First-principles data

- Zn3O(SO4)2 (space group P21/m): r2SCAN meta-GGA net spin moment 0.00 μ_B/atom